Simulation summary

compound; symmetry; functional; remark; result
CuHg2GaTe2S2; C2, monoclinic; HSEsol; -; unit cell volume (16 atoms) 408.2 Å³
Ge2SSe2Te; P3m1, trigonal; BEEF-vdW; doubtful: it relaxed to a cell whose proportions differ from the given one's by over 8%; "cell volume 154.5 Å³; number of formula units Z 1; volume per atom 25.75 Å³"